Computed values

tetragonal BaCdAsF (P4/nmm) by PET-MAD-S 1.6 (machine-learned potential) -> unit cell volume 187.7 Å³, number of atoms in the cell 8, volume per atom 23.47 Å³
monoclinic thallium nickelate (P21/c) by r2SCAN+U -> unit cell volume 214.6 Å³, number of atoms in the cell 20
orthorhombic Ag2OF (Cmcm) by DFT (r2SCAN) -> unit cell volume (Z = 8) 458.6 Å³
orthorhombic Fe5PdPt6 (Immm) by EAM (force field) -> unit cell volume 316.0 Å³, number of formula units Z 2
rhombohedral PbLa2ZrO6 (R32) by DFT-PBEsol -> unit cell volume (hexagonal axes, 30 atoms) 511.1 Å³
monoclinic Ga2Al8P4Sb5As (C2) by DFT (r2SCAN) -> unit cell volume 995.8 Å³, number of atoms in the cell 40, volume per atom 24.90 Å³
triclinic YScTe2SeS (P-1) by DFT (r2SCAN) -> unit cell volume 325.7 Å³, number of formula units Z 2, volume per atom 27.14 Å³
Sn2TeSe (Pmc21) by r2SCAN+rVV10 -> unit cell volume 239.0 Å³, number of atoms in the cell 8, volume per atom 29.87 Å³
rhombohedral Ga5N2As2Sb (R3m) by DFT-PBEsol -> unit cell volume (hexagonal axes, Z = 3) 568.6 Å³, volume per atom 18.95 Å³
monoclinic Li2NiCoO4 (P2/c) by r2SCAN+U -> unit cell volume (16 atoms) 130.4 Å³
trigonal PdInSn2 (P-3m1) by PET-OMat-S (machine-learned potential) -> unit cell volume (Z = 1) 99.61 Å³
tetragonal dichromium boride by HSE12 -> unit cell volume 107.8 Å³, number of formula units Z 4, volume per atom 8.986 Å³